orthorhombic CePtGa2 in Cmcm was studied in PBEsol, where its density ρ equals 10.68 g/cm3, its mean distance to the closest neighbouring atom equals 2.698 Å, its unit-cell edge length a equals 4.472 Å, its lattice parameter b equals 10.05 Å, its length of lattice vector c equals 6.568 Å and its mean distance between the gallium site and the 12 closest atoms equals 3.001 Å.
hexagonal Ti5Si3 in P63/mcm was studied in PBEsol, where its density ρ equals 4.47 g/cm3, its ΔE vs. competing phases equals -38 meV/atom and its electronic DOS g(EF) equals 0.52 per eV per atom. In the lab, it shows a density of 4.4 g/cm³.
Within r2SCAN, monoclinic La2IrAu in P21/m is found to have a density ρ of 10.62 g/cm3, a ΔE vs. competing phases of 21 meV/atom, an energy of cohesion of 5.48 eV per atom and an electronic DOS g(EF) of 0.69 per eV per atom.
Within r2SCAN+rVV10, amorphous Hf0.48Y0.25La0.18Al0.09O1.74 (remark: a learned potential made the glass) is found to have a density ρ of 7.390 g/cm3, a modulus of elasticity of 121.546 GPa, an average coordination number of the cations of 6.359, a mean bond length of 2.214 Å and an energy of formation of -3.737 eV per atom.
Within r2SCAN+rVV10, amorphous Se0.75Sb0.16Sn0.09 (remark: a learned potential made the glass) is found to have a density ρ of 4.87 g/cm3.
trigonal Ir11Pt2CdSn12Bi2 in P-3m1 was studied in r2SCAN, where its density ρ equals 12.96 g/cm3, its ΔE vs. competing phases equals 40 meV/atom, its energy of cohesion equals 5.05 eV per atom and its electronic DOS g(EF) equals 0.42 per eV per atom.
tetragonal AgMnSe2 in I-42d was studied in r2SCAN (remark: not the ground state), where its density ρ equals 5.317 g/cm3, its mean distance to the closest neighbouring atom equals 2.502 Å, its unit-cell edge length a equals 5.754 Å, its length of lattice vector c equals 12.10 Å and its mean distance between the manganese site and the 4 closest atoms equals 2.467 Å.
ScVO4 in Cmcm was studied in r2SCAN, where its density ρ equals 3.40 g/cm3, its ΔE vs. competing phases equals 13 meV/atom and its energy of cohesion equals 6.47 eV per atom. Experimentally, ScVO4 (I41/amd) has a density of 3600 kg/m³, or 3.6 g/cm³.
triclinic MnCrO3 in P-1 was studied in r2SCAN+U, where its density ρ equals 5.14 g/cm3.
monoclinic Be4S5 in C2/c was studied in r2SCAN, where its density ρ equals 2.37 g/cm3, its ΔE vs. competing phases equals 106 meV/atom and its energy of cohesion equals 4.31 eV per atom.
tetragonal MgAl2SiN4 in I-42m was studied in r2SCAN+rVV10, where its density ρ equals 3.22 g/cm3, its ΔE vs. competing phases equals 42 meV/atom and its energy of cohesion equals 5.67 eV per atom.
orthorhombic ZnGa2GeN4 in Pmn21 was studied in r2SCAN+rVV10, where its density ρ equals 6.14 g/cm3, its ΔE vs. competing phases equals -2 meV/atom and its energy of cohesion equals 4.43 eV per atom.
Within PBEsol, rhombohedral Li2MgCdN2 in R3m is found to have a density ρ of 4.388 g/cm3, a mean distance to the closest neighbouring atom of 2.170 Å, a unit-cell edge length a of 3.603 Å, a length of lattice vector c of 18.04 Å and a mean distance between the cadmium site and the 10 closest atoms of 2.464 Å.
Within r2SCAN, tetragonal YAgTe2 in P-421m is found to have a density ρ of 6.27 g/cm3, a ΔE vs. competing phases of 5 meV/atom and an energy of cohesion of 3.98 eV per atom. When YAgTe2 (P-421m) is measured, the density is 6.45 g/cm³ (tetragonal, AgGdTe2 type, X-ray).
Fe0.67B0.16Si0.12Ta0.05 glass was studied in r2SCAN (remark: a learned potential made the glass), where its density ρ equals 7.75 g/cm3.
Within r2SCAN+rVV10, triclinic TaTe2Cl6 in P-1 is found to have a density ρ of 4.24 g/cm3, a ΔE vs. competing phases of -1 meV/atom and an energy of cohesion of 3.55 eV per atom.